formula & space group & system & theory & E_ads(O) from r2SCAN [eV] & DFT-r2SCAN OH adsorption energy [eV] & difference in adsorption energy (O minus OH) at the r2SCAN level [eV] \\
\hline
Pt3Ag2Au4 & C2/m & (13-1) surface, slab: large & r2SCAN & 1.34 & 0.35 & 0.99 \\